Computed values

Formula; Functional; Remark; Hole barrier from the lower sheet into the upper [eV]
vertical WSi2N4/MoTeS heterostructure of monolayers; r²SCAN+rVV10 with HSE06 band edges; this method failed a lab check: barrier for holes; -0.579
vertical PbFI/MoSSe heterostructure of monolayers; r²SCAN+rVV10 with HSE06 band edges; this method failed a lab check: barrier for holes; 1.365
vertical WTe2/PdS2 heterostructure of monolayers; r²SCAN+rVV10 with HSE06 band edges; this method failed a lab check: barrier for holes; -1.42
SiH on antimonene; r²SCAN+rVV10 with HSE06 band edges; this method failed a lab check: barrier for holes; 0.700